DFT results

monoclinic Ga<sub>2</sub>Se<sub>3</sub> was studied in r²SCAN, where its specific heat at 300 K equals 0.314 J/(g K).